tetragonal Cu2ZnTiS4 (#121); GGA-PBEsol (remark: without LO-TO splitting); top zone-centre optical mode 411 cm⁻¹
Mo2AlN (P63/mmc); GGA-PBE; mean density of states in a window of roughly ±0.2 eV centred on E_F 0.786 states/eV per atom
tetragonal KFe2As2 (#139); r2SCAN+rVV10; largest site-resolved magnetic moment 2.82 Bohr magnetons; spontaneous magnetization 0.00 T; abs((N_↑ − N_↓)/(N_↑ + N_↓)) at E_F 0.0 %; energy of the lowest non-ferromagnetic order relative to the ferromagnetic state -252 meV per magnetic atom
hexagonal YRh6Ge4 (#187); r²SCAN; average volume per atom 15.4 Å^3/atom